SrNi₄Al₈ (space group I4/mmm) | DFT-r2SCAN | cell volume (Z = 2): 380.4 Å³
Hg₇InS₆Cl₅ (space group P1̄) | DFT-PBEsol | volume of the conventional unit cell: 959.1 Å³ | number of atoms in the cell: 38
Tl₂TiO₃ (space group Pnma) | r2SCAN+U | cell volume: 466.8 Å³ | number of formula units Z: 4
BaAu₂GaIn (space group F222) | DFT-PBEsol | volume of the unit cell (Z = 4): 481.5 Å³ | volume per atom: 24.07 Å³
PbGe₉ (space group R3m) | DFT-PBE | volume of the conventional unit cell (hexagonal axes, 30 atoms): 779.9 Å³
Cu₂ScGaO₄ (space group P3̄m1) | MACE-MPA-0 (machine-learned potential) | conventional cell volume: 99.36 Å³ | number of atoms in the cell: 8
Sr4Pb4S4Te3Se (space group R3m) | DFT-PBEsol | unit cell volume (hexagonal axes): 1428 Å³ | number of atoms in the cell: 48
Mn4Fe10O21 (space group C2/c) | r2SCAN+U | unit cell volume: 1422 Å³ | number of atoms in the cell: 140
U2PtC2 (space group I4/mmm) | DFT (LDA) | cell volume (10 atoms): 147.2 Å³
T12-Ge | r2SCAN+rVV10 | conventional cell volume (12 atoms): 278.9 Å³ | volume per atom: 23.24 Å³
PbSn₃SeS₃ (space group Cm) | r2SCAN+rVV10 | unit-cell volume: 809.6 Å³ | number of atoms in the cell: 32 | volume per atom: 25.30 Å³
Zn₃SiSe₂F₆ (space group P3̄m1) | rev-vdW-DF2 | unit-cell volume (12 atoms): 201.7 Å³
Ge₄SeTe₃ (space group Cm) | DFT-HSE06 | cell volume V: 424.6 Å³ | number of formula units Z: 2 | volume per atom: 26.54 Å³
Ba₂PbSnO₆ (space group Fm3̄m) | DFT-r2SCAN | cell volume: 599.3 Å³ | number of atoms in the cell: 40
LiGa₂ (space group Imma) | DFT-r2SCAN | unit-cell volume: 205.8 Å³ | number of formula units Z: 4 | volume per atom: 17.15 Å³
ZnSn₄Se₅ (space group I4) | DFT-PBEsol | volume of the conventional unit cell: 503.5 Å³ | number of formula units Z: 2
MgPdInSn (space group P3m1) | PET-MAD-S 1.6 (machine-learned potential) | volume of the conventional unit cell (4 atoms): 91.87 Å³ | volume per atom: 22.97 Å³
Ti₂IrAg (space group P4/mmm) | r2SCAN+D3(BJ)+SOC | unit-cell volume: 62.17 Å³ | number of atoms in the cell: 4 | volume per atom: 15.54 Å³
NaInW₂O₈ (space group P3̄m1) | DFT-PBEsol | unit cell volume (12 atoms): 192.6 Å³
cubic pyrochlore Sc₂Ge₂O₇ | MACE-MPA-0 (machine-learned potential) | volume of the conventional unit cell (88 atoms): 919.6 Å³ | volume per atom: 10.45 Å³
Cs₄MgI₆ (space group Im3̄m) | r2SCAN+rVV10 | cell volume: 1226 Å³ | number of atoms in the cell: 22
LuCuP₂Se₆ (space group P3̄1c) | r2SCAN+rVV10 | cell volume (20 atoms): 478.8 Å³
BiPS₄ (space group P2₁/c) | r2SCAN+rVV10 | conventional cell volume (Z = 4): 595.9 Å³
PrNiGe₃ (space group I4mm) | DFT-r2SCAN | unit cell volume: 185.5 Å³ | number of atoms in the cell: 10
Cs2LiGa3F12 (space group R-3m) | r2SCAN0 | cell volume (hexagonal axes): 786.2 Å³ | number of formula units Z: 3 | volume per atom: 14.56 Å³
La₂CoNiO₆ (space group R3̄) | DFT-HSE06 | unit cell volume (hexagonal axes): 340.1 Å³ | number of formula units Z: 3 | volume per atom: 11.34 Å³
Y₄ZnSe₃ (space group I4/mmm) | DFT-r2SCAN | cell volume: 388.3 Å³ | number of formula units Z: 2
CaSe2 (space group C2/c) | r2SCAN+rVV10 | volume of the unit cell (12 atoms): 305.4 Å³ | volume per atom: 25.45 Å³
C3H3BrN2Se3 (space group P21/m) | r2SCAN+rVV10 | cell volume (Z = 2): 412.8 Å³
RhPd8Pt2 (space group C2/m) | DFT-r2SCAN | unit cell volume: 328.9 Å³ | number of formula units Z: 2 | volume per atom: 14.95 Å³
Sc₆TaTe₇I₇ (space group R32) | r2SCAN+D4 | volume of the conventional unit cell (hexagonal axes, Z = 6): 4413 Å³ | volume per atom: 35.02 Å³
PbSnBi₂ (space group Fm3̄m) | DFT-r2SCAN | conventional cell volume: 481.7 Å³ | number of atoms in the cell: 16